Calculated properties

r2SCAN+rVV10 gives La4S3 (space group R-3m) a cell volume V (hexagonal axes) of 597.4 Å³ and a number of atoms in the cell of 21.
vdW-DF-cx predicts that Hg8In (space group I4/mmm) has a cell volume V of 441.9 Å³ and a number of formula units Z of 2.
DFT-PBEsol gives KAgF6 (space group R-3m) (remark: doubtful: two programs disagree under PBEsol) a cell volume V (hexagonal axes, Z = 3) of 361.8 Å³.
r2SCAN+rVV10 predicts that Sr2NiO3Br (space group P4/nmm) has a cell volume V (14 atoms) of 226.0 Å³.
SG4 predicts that C2SiW (space group Pmn21) has a cell volume V (Z = 2) of 91.20 Å³.
r2SCAN+rVV10 gives Rb3AuO (space group P63/mmc) a cell volume V (10 atoms) of 315.3 Å³ and a volume per atom of 31.53 Å³.
DFT-r2SCAN gives Au8SbO4(AsO4)7 (space group C2) a cell volume V of 1503 Å³ and a number of formula units Z of 2.
DFT-PBEsol predicts that SrMnNiGe2 (space group C2) has a cell volume V of 525.5 Å³ and a number of formula units Z of 6.
rigid-ion Morse (force field) predicts that GeO4Zr (space group I41/amd) has a cell volume V of 283.5 Å³ and a number of formula units Z of 4.
DFT-r2SCAN gives N3V4Zn (space group P-6m2) a cell volume V (8 atoms) of 79.44 Å³.
r2SCAN+rVV10 predicts that As4WZn3 (space group P1) has a cell volume V of 1181 Å³ and a number of atoms in the cell of 64.
r2SCANh gives CGe8S48Si15 (space group P1) a cell volume V (72 atoms) of 1616 Å³.
r2SCAN+rVV10 predicts that NbS3V (space group P-3c1) has a cell volume V of 1027 Å³ and a number of formula units Z of 12.
DFT-r2SCAN gives MoP2Zr (space group Imm2) a cell volume V of 131.1 Å³, a number of formula units Z of 2 and a volume per atom of 16.39 Å³.
HSE06+D3(BJ) predicts that C28H22O2S4 (space group P21/c) (remark: doubtful: the cell isn't fully relaxed) has a cell volume V (112 atoms) of 1195 Å³.
DFT-PBE predicts that O2SeTe (space group P4/mmm) has a cell volume V of 85.72 Å³ and a number of atoms in the cell of 4.
MACE-MPA-0 (machine-learned potential) gives MoN3TiV (space group Imm2) a cell volume V (Z = 2) of 113.0 Å³ and a volume per atom of 9.413 Å³.
r2SCAN+SOC gives Al4In2N3P3 (space group P3m1) a cell volume V of 203.1 Å³, a number of atoms in the cell of 12 and a volume per atom of 16.92 Å³.
DFT-r2SCAN predicts that MoCuSi2 (space group C2/c) has a cell volume V (Z = 32) of 1663 Å³ and a volume per atom of 12.99 Å³.
PET-OMAD-S (machine-learned potential) predicts that Hf6InN2Sc (space group Amm2) has a cell volume V of 353.1 Å³ and a number of formula units Z of 2.
DFT-r2SCAN gives rock salt NTi a cell volume V of 76.35 Å³, a number of atoms in the cell of 8 and a volume per atom of 9.543 Å³.
DFT-r2SCAN predicts that CdK4P2 (space group R-3m) has a cell volume V (hexagonal axes, Z = 3) of 757.8 Å³.
DFT-PBEsol gives AsB2In2P3 (space group Pmm2) a cell volume V of 144.9 Å³ and a number of atoms in the cell of 8.
HSE06+D3(BJ) predicts that ZrTe2 (space group P63mc) has a cell volume V of 170.8 Å³ and a number of atoms in the cell of 6.